Calculated properties

GGA-PBEsol predicts that TiNbPd8 (P4/m) has an electronic DOS in a window of about ±0.2 eV centered on the Fermi energy of 0.908 states/eV per atom.
HSEsol gives SmIr2Ge2 (I4/mmm) an atomic volume of 18.0 Å³/atom.
r²SCAN+U predicts that Li2AcUF8 (I-4) has a theoretical energy gap of 2.14 eV.
r²SCAN+U gives LiMnVF6 (P321) a NN V–F separation of 1.93 Å, a NN Li–F separation of 1.99 Å and a NN Mn–F separation of 2.09 Å.
r²SCAN gives Cr3GeN (Cmcm) a largest local spin moment inside an integration sphere of 2.48 Bohr magnetons and an energy of the lowest competing magnetic order relative to the lowest altermagnetic order of -118 meV per magnetic atom.
r²SCAN+rVV10 with the gap of HSE06, with independent particles gives tetragonal copper cadmium germanium selenide an extinction coefficient κ of the film at a wavelength of 365 nm of 0.84 and a film refractive index at 365 nm of 2.94.
GGA-PBEsol predicts that Fe3GaAl2 (P4/mmm) (-1.2% biaxial strain in the (001) plane) has a wavenumber of the lowest-lying optical phonon at the Brillouin zone centre (negative if imaginary) of 160.7 cm⁻¹.
r²SCAN gives Ca2MgZn4In3 (P-4m2) an avg. Im ε_inter for λ from 800 to 2500 nm of 22.
OFR2 predicts that a Hf_i⁰ center in HfNbNiSi2 (C2/m) (30-atom cell) has an electronic DOS in a window of about ±0.4 eV centered on the Fermi energy of 0.452 states/eV per atom.
r²SCAN+rVV10 gives TlCu3In6GeTe13(10-11) surface (R3) (remark: may be polar) a surface energy σ of 0.46 J m⁻².
r²SCAN+rVV10 predicts that rock salt gadolinium bismuthide (remark: metallic, and in good metals electrons carry most of the heat) has a Pugh's ratio B/G of 1.64, a longitudinal sound velocity of 3.33 km s⁻¹, a sound velocity vT (shear mode) of 1.93 km s⁻¹, a mean sound velocity vm of 2.15 km s⁻¹, a Debye temperature θD of 201 K and a lower limit of lattice thermal conductivity of 0.40 W m-1 K-1.
r²SCAN+rVV10 gives Cd2GeI6 (R-3m) an electron effective mass m* of 0.54 m₀.